DFT results

At the r²SCAN level, CsNaHfF6 (space group F-43m) shows a net moment per formula unit of 0.00 μB. According to WC, Fe$_{2}$PdB$_{2}$ (space group No. 127) (remark: another spin order may be lower) has a total spin moment per formula unit of 4.04 μB. According to r2SCAN+rVV10, RbSn2Cl5 (space group I4/mcm) has a magnetic moment per formula unit of 0.00 μB. According to r²SCAN, MoTe$_{2}$ (space group No. 205) (remark: another spin order may be lower) has a magnetic moment of 2.03 μB per formula unit. At the r²SCAN level, La2Pd2O7 (space group Fd-3m) shows a net magnetic moment of 0.00 μB/formula unit. According to r²SCAN, MnN (space group F-43m) has a magnetic moment per formula unit of 0.00 μB. According to r²SCAN, WNiIr$_{2}$ (space group No. 139) has a total magnetic moment of 0.2 μB/formula unit. At the r²SCAN level, ScIn(PO$_{4}$)$_{2}$ (space group No. 119) shows a total spin moment of 0.00 μB per formula unit. At the r²SCAN level, ZnBe(CN$_{2}$)$_{2}$ (space group No. 24) shows a magnetic moment of 0.00 μB/formula unit. At the r²SCAN level, PbPdIO$_{6}$ (space group No. 5) shows a total magnetic moment of 0.00 μB/formula unit. At the optPBE-vdW level, MoFe3B4 (space group Cc) (remark: another spin order may be lower) shows a total spin moment per formula unit of 4.86 μB. At the OFR2 level, LiCa$_{2}$RuO$_{6}$ (space group No. 87) (remark: another spin order may be lower) shows a net magnetic moment of 0.96 μB/formula unit. At the r²SCAN level, Tl$_{2}$ScNb$_{6}$Cl$_{18}$ (space group No. 148) shows a magnetic moment of 1.00 μB/formula unit. According to r²SCAN, FeZn (space group No. 221) (remark: another spin order may be lower) has a total spin moment of 2.76 μB/formula unit. According to r2SCAN+D4, Y$_{2}$GeTe$_{7}$ (space group No. 35) has a net moment of 0.00 μB/formula unit. According to r²SCAN, BaSrRu$_{4}$As$_{4}$ (space group No. 123) has a magnetic moment of 0.00 μB/formula unit.